First-principles data

Au1 Nb10 Pt1 in P$\bar{1}$ / r2SCAN meta-GGA / mean distance from Au to its 14 nearest neighbours 3.047 Å